Computed values

Q: What does r²SCAN give for Zr₃PtC (space group Imma)?
A: The CIE 1976 lightness is 73, the colour parameter a* is 0.00, the b* (CIELAB color) is 4 and the chroma in the CIE L*a*b* colour space is 4.

Q: What does r²SCAN give for NiAs-type TiS?
A: The CIE 1976 lightness is 79, the colour parameter a* is 0.00, the b* (CIELAB color) is 3 and the chroma in the CIE L*a*b* colour space is 3.